crystal & symmetry & system & functional & E$_{vac}$ − E$_{CBM}$ [eV] \\
\hline
Fe$_2$O$_9$S$_2$ (10-1) surface & No. 12 & outermost layer O, subsurface FeO$_2$, from the bulk band edges & r2SCAN+U & 5.1 \\